{"formula": "CaPd6Ag5", "sg": "Immm", "xc": "r²SCAN", "plasma frequency ωp [eV]": 4.75, "vF,rms [×10⁵ m/s]": 6.15, "ρ0 × λ [×10⁻¹⁶ Ω m²]": 15.2, "minimum plasma frequency [eV]": 4.58, "maximum plasma frequency [eV]": 4.93, "resistivity–mean free path product along the best axis [×10⁻¹⁶ Ω m²]": 13.9}
{"formula": "Ca6P2NS", "sg": "P21/c, no. 14", "xc": "r²SCAN", "calcium 3d density of states at the Fermi energy per eV per calcium atom": 0.18, "phosphorus 3p density of states at the Fermi energy per eV per phosphorus atom": 0.046, "nitrogen 2p density of states at the Fermi energy per eV per nitrogen atom": 0.017, "sulfur 3p density of states at the Fermi energy per eV per sulfur atom": 0.021}
{"formula": "Ba2Nb5O9", "sg": "P4/mmm", "xc": "r²SCAN+rVV10", "net magnetization [μB per atom]": 0.00}
{"formula": "Ag2ZnGeTe4", "sg": "I-4", "case": "electrons", "xc": "r²SCAN+SOC", "remark": "The undoped crystal's own electrons and holes change the coefficient by 10 μV/K or more up to 10¹⁸ per cm³ at 600 K and up to 10¹⁹ at 900 K, and the second set's often at heavier doping and lower temperature too. Those values hang on the gap, and on giving electrons and holes the same relaxation time. r2SCAN usually makes a gap too narrow. HSE06 gives these bands a gap of 0.72 eV", "thermopower at 300 K for a doping level of 1e+18 cm⁻³ [uV/K]": -301, "thermopower at 300 K for a doping level of 1e+19 cm⁻³ [uV/K]": -179, "thermopower at 300 K for a doping level of 1e+20 cm⁻³ [uV/K]": -73, "thermopower at 300 K for a doping level of 1e+21 cm⁻³ [uV/K]": -30}